DFT results

compound & space group & functional & result \\
\hline
CoCu2 & I4/mmm & DFT-LDA & cell volume V (6 atoms) 63.40 Å³; volume per atom 10.57 Å³ \\
HfNbGe₂Si₂ & C2, #5 & MACE-MPA-0 (machine-learned potential) & cell volume V (Z = 2) 193.9 Å³ \\